formula  space group  method  result
Sn₃Ge₈C  P3m1, trigonal  DFT (LDA)  volume of the conventional unit cell 272.2 Å³; number of atoms in the cell 12
RbAg2AuS2  C2/m  SevenNet-l3i5 (machine-learned potential)  cell volume 389.5 Å³; number of formula units Z 2
yttrium bismuth selenide YBiSe₃  P2₁/m, monoclinic  r2SCAN+rVV10  unit cell volume 289.8 Å³; number of formula units Z 2
CoNaAsO₄  R-3, rhombohedral  DFT-r2SCAN  cell volume (hexagonal axes, 42 atoms) 569.5 Å³
MoS3  Cmcm  rVV10  unit cell volume 360.1 Å³; number of formula units Z 4; volume per atom 22.51 Å³
TiCs₂I₃Cl₃  Fmm2, orthorhombic  DFT-PBEsol  cell volume 1300 Å³; number of formula units Z 4
UCo4Sn  F-43m  DFT (LDA)  unit cell volume 314.7 Å³; number of atoms in the cell 24
SrSbAs  P2₁/m, monoclinic  r2SCAN+rVV10  unit-cell volume 171.4 Å³; number of atoms in the cell 6
rhombohedral Bi  R-3m  BEEF-vdW  unit cell volume (hexagonal axes) 233.2 Å³; number of atoms in the cell 6
intermetallic Sr₂RhCu  Amm2, orthorhombic  DFT-r2SCAN  unit cell volume (8 atoms) 214.4 Å³
Nb₂Ta₂Hf₄Si₃Ge  C2, monoclinic  PET-OMat-S (machine-learned potential)  volume of the conventional unit cell 433.9 Å³; number of formula units Z 2
SiAs  P63/mmc  r2SCAN+rVV10  volume of the conventional unit cell 181.9 Å³; number of formula units Z 4
Cu2MnSnSe4  Fmm2  CHGNet 0.3.0 (machine-learned potential)  volume of the conventional unit cell 773.0 Å³; number of formula units Z 4
MgBeS4  P21  DFT-r2SCAN  unit cell volume 205.6 Å³; number of atoms in the cell 12
intermetallic Na₅Ca₂  R-3m, rhombohedral  DFT-r2SCAN  unit cell volume (hexagonal axes, Z = 3) 843.4 Å³
intermetallic La₂Ag₃Pd₃Al₄  Amm2, orthorhombic  DFT-PBE  cell volume V 470.5 Å³; number of formula units Z 2; volume per atom 19.60 Å³
CdMgSi₂P₄  Pc, monoclinic  DFT-r2SCAN  volume of the unit cell 338.4 Å³; number of formula units Z 2
GST  Cm, monoclinic  DFT-PBEsol  volume of the conventional unit cell 534.5 Å³; number of atoms in the cell 18; volume per atom 29.69 Å³
LiAuF5  P-1  DFT-r2SCAN  conventional cell volume 192.8 Å³; number of atoms in the cell 14
Ce3(PO4)4  P-1  r2SCAN+U  unit cell volume (Z = 2) 573.2 Å³
Ba₄B₁₁O₂₀F  Cmc2₁, orthorhombic  revTPSS  conventional cell volume 1771 Å³; number of atoms in the cell 144
Ba₅SSe₄  Immm, orthorhombic  SevenNet-0 (machine-learned potential)  unit-cell volume 725.6 Å³; number of formula units Z 2
Sc2Ag2CrW3O16  P-4m2  PET-MAD-S 1.6 (machine-learned potential)  volume of the conventional unit cell 322.0 Å³; number of formula units Z 1
intermetallic Mo₃Mg  Pm-3n, cubic  DFT-r2SCAN  volume of the conventional unit cell (8 atoms) 126.2 Å³; volume per atom 15.77 Å³